PET-OMat-S (machine-learned potential) gives tetragonal Al2FeVMn4 (space group P4/mmm) a unit cell volume of 97.84 Å³, a number of formula units Z of 1 and a volume per atom of 12.23 Å³.
GGA-PBEsol predicts that NaMoO3 (space group Pm-3m) has a unit cell volume (5 atoms) of 57.62 Å³.